Calculated properties

formula & symmetry & theory & wire-grid polarisation extinction ratio for 365 nm light [dB] & wire-grid transmittance T at λ = 365 nm [%] \\
\hline
Hf2NiPdGe2 & P-4m2 & Meep, on r2SCAN with the gap of HSE06 & 57.2 & 56 \\
monoclinic BiIr₂SbS₂ & No. 4 & Meep, on r2SCAN with the gap of HSE06 & 50.2 & 59 \\